Task: estimate the r2SCAN+rVV10 result for C3H8ClNO4 in P21/c.
Answer: electron effective mass 1.30 mₑ

Task: estimate the r2SCAN+rVV10 result for C19H11NO2RuS in P-1.
Answer: electron effective mass 6.00 mₑ

Task: estimate the HSE06+D3(BJ) result for ZrTeFI in R3m (on the lattice of ZrTeHI).
Answer: electron effective mass 0.41 mₑ

Q: What does r2SCAN+rVV10 give for C13H14BrNO in P21?
A: The electron effective mass is 5.80 mₑ.